Al3CrO6 (space group R3) by r2SCAN -> unit cell volume (hexagonal axes, 30 atoms) 264.3 Å³
Ti8C (space group Fm-3m) by r2SCAN -> unit cell volume 578.5 Å³, number of formula units Z 4
monoclinic Ga₅InS₄SeTe (space group Cm, No. 8) by rev-vdW-DF2 -> unit cell volume 595.8 Å³, number of formula units Z 2
Sn2S2SeTe (space group P3m1) by PBE+D3(BJ) -> unit cell volume 150.0 Å³, number of atoms in the cell 6
cubic Fe₃Mn (space group Pm-3m, No. 221) by OFR2 -> unit cell volume 48.71 Å³, number of atoms in the cell 4, volume per atom 12.18 Å³
orthorhombic HfSi₂Ti (space group Cmmm, No. 65) by PBEsol -> unit cell volume 125.4 Å³, number of formula units Z 2, volume per atom 15.68 Å³
rhombohedral CaMgSe₂ (space group R3m, No. 160) by r2SCAN -> unit cell volume (hexagonal axes) 280.7 Å³, number of formula units Z 3, volume per atom 23.39 Å³
hexagonal FeGaNd₃Se₇ (space group P6₃, No. 173) by PBE -> unit cell volume 602.4 Å³, number of formula units Z 2
tetragonal La₄SbTe₂ (space group I-42d, No. 122) by PBEsol -> unit cell volume 859.6 Å³, number of atoms in the cell 28, volume per atom 30.70 Å³
Sr2Rh (space group Fm-3m) by PBEsol -> unit cell volume (12 atoms) 374.6 Å³, volume per atom 31.21 Å³
tetragonal Au₂BGaS₄ (space group I-4, No. 82) by PBEsol+D3(BJ) -> unit cell volume (16 atoms) 280.9 Å³, volume per atom 17.56 Å³
Co3RhAs4 (space group Pm) by r2SCAN -> unit cell volume (8 atoms) 111.0 Å³, volume per atom 13.87 Å³
cubic MgTi (space group Pm-3m, No. 221) by EAM (force field) -> unit cell volume (Z = 1) 39.30 Å³
tetragonal NbSe₈Ta (space group P422, No. 89) by PBEsol -> unit cell volume (10 atoms) 225.4 Å³
trigonal Mn₃O₂₅P₆Si₂ (space group P-31c, No. 163) by r2SCAN+U -> unit cell volume 933.1 Å³, number of atoms in the cell 72, volume per atom 12.96 Å³
TiIrSi (space group Pnma) by r2SCAN -> unit cell volume (12 atoms) 173.5 Å³
orthorhombic Ag₂Au₃Pd (space group Fddd, No. 70) by r2SCAN -> unit cell volume (Z = 8) 813.6 Å³
orthorhombic Fe₂PSc₂Si (space group Pmc2₁, No. 26) by r2SCAN -> unit cell volume 180.1 Å³, number of formula units Z 2
wurtzite magnesium telluride by HSE06 -> unit cell volume 135.3 Å³, number of atoms in the cell 4
orthorhombic Ag₄MgTi (space group Cmmm, No. 65) by HSE12 -> unit cell volume (Z = 2) 206.8 Å³
MoVSSe3 (space group P3m1) by rev-vdW-DF2 -> unit cell volume 115.4 Å³, number of atoms in the cell 6
A-type lutetium(III) oxide (space group P-3m1, No. 164) by MACE-MPA-0 (machine-learned potential) -> unit cell volume (Z = 1) 63.48 Å³
trigonal ReS₃TeV (space group P3m1, No. 156) by PBE+D3(BJ) -> unit cell volume 105.5 Å³, number of formula units Z 1, volume per atom 17.58 Å³
bcc niobium metal by PBE -> unit cell volume 36.26 Å³, number of atoms in the cell 2
tetragonal InNdOS (space group P4/nmm, No. 129) by MACE-MPA-0 (machine-learned potential) -> unit cell volume (Z = 2) 166.8 Å³
monoclinic Au₂ClCs₂HRb₂ (space group P2/m, No. 10) by HISS -> unit cell volume (Z = 1) 328.0 Å³, volume per atom 41.00 Å³
tetragonal CsLaNi₈P₈Sr₂ (space group P4/nmm, No. 129) by r2SCAN -> unit cell volume (Z = 2) 702.8 Å³
NaLiHgGe (space group P21/m) by r2SCAN+rVV10 -> unit cell volume (8 atoms) 176.7 Å³
monoclinic Ca₂FeO₆Re (space group P2₁/c, No. 14) by r2SCAN -> unit cell volume 229.2 Å³, number of formula units Z 2, volume per atom 11.46 Å³
face-centered cubic palladium by r2SCAN+rVV10 -> unit cell volume (4 atoms) 59.04 Å³
In3AlP3As (space group Amm2) by PBE -> unit cell volume 330.8 Å³, number of atoms in the cell 16
A15 niobium-germanium (space group Pm-3n, No. 223) by BEEF-vdW -> unit cell volume 137.9 Å³, number of atoms in the cell 8